C10H18Cu2N4O10 (space group P-1)
functional: r2SCAN+rVV10
Cu magnetic moment: 0.66 μB

Y2Mo3O12 (space group Pba2, orthorhombic)
functional: r2SCAN
remark: signs depend on the cell's orientation
e15: -0.16 C/m²
e24: 0.17 C/m²
e31: -0.09 C/m²
e32: -0.02 C/m²
e33: -0.05 C/m²

CoMn2RuN4 (space group P1, triclinic)
functional: HSE06
computed energy band gap: 0.00 eV

Sr0.5Ca0.5V3O7 (space group Pnma, orthorhombic), configurationally random alloy
functional: r2SCAN+U
formation enthalpy: -2.71 eV/atom

LiZn(CO3)(OH) (space group Pmn2_1, orthorhombic)
functional: r2SCAN
Kurtz–Perry effective second-harmonic generation coefficient dKP: 1.03 pm/V
largest nonlinear optical coefficient d with fundamental and second harmonic polarised in the same direction: 2.13 pm/V
Miller coefficient: 0.305 pm/V

K2Cu(CO3)2 (space group Fdd2, orthorhombic)
functional: r2SCAN and HSE06
ωLO,max: 1607 cm^-1

BaCaGeS4 (space group P21/m), (010) surface, ending in half a plane of S over BaCaGeS2 and 2 S, from the bulk band edges
functional: HSE06
surface ionisation energy: 6.46 eV

In2Ga3Al2P7 (space group R3m, rhombohedral), uniaxial strain ε = -0.75% along [1-100]
functional: PBEsol
electron effective mass: 0.37 m_e

Zr2Ir (space group I4/mcm, tetragonal)
functional: PBEsol + spin-orbit coupling
plasma frequency along the a axis: 3.0 eV
plasma frequency ωp along c: 3.3 eV

Li2YScAg2In2 (space group P-4m2, tetragonal)
functional: r2SCAN
Im ε_inter at ħω = 0.5 eV: 1.4
Im ε_inter at ħω = 0.75 eV: 21
Im ε_inter at ħω = 1 eV: 25
Im ε_inter at ħω = 1.25 eV: 23
Im ε_inter at ħω = 1.5 eV: 22
Im ε_inter at ħω = 2 eV: 18

TlGaCr2O8 (space group P-3m1, trigonal)
functional: r2SCAN
formation enthalpy: -1.77 eV/atom

CsCl-type IrGa (space group Pm-3m), (100) surface, ending in half a plane of Ga over Ir
functional: r2SCAN
surface energy per unit area: 1.42 J m⁻²

SnTiPt2Se8 (space group P2/m, monoclinic)
functional: r2SCAN+rVV10
ρ: 7.043 g/cc
mean NN distance: 2.543 Å
a-axis length: 6.376 Å
unit-cell edge length b: 3.700 Å
lattice parameter c: 11.88 Å
conventional-cell β: 91.05 deg

PbGe3 (space group I-42d, tetragonal)
functional: LDA
remark: doubtful: it includes the strain energy of another functional's geometry
formation enthalpy: 0.15 eV/atom

HfZrNi4Al2 (space group P-6m2, hexagonal)
functional: r2SCAN
average partial charge on hafnium by Bader partitioning: 1.67 e
average partial charge on zirconium by Bader partitioning: 1.64 e
average partial charge on nickel by Bader partitioning: -1.63 e
average partial charge on aluminum by Bader partitioning: 1.62 e

Ag2SiS3 (space group Cc, monoclinic), n-type carriers
functional: r2SCAN + spin-orbit coupling
Seebeck coefficient S at room temperature and doping concentration 1e+18 cm⁻³: -309 μV K⁻¹
Seebeck coefficient S at room temperature and doping concentration 1e+19 cm⁻³: -133 μV K⁻¹
Seebeck coefficient S at room temperature and doping concentration 1e+20 cm⁻³: -36 μV K⁻¹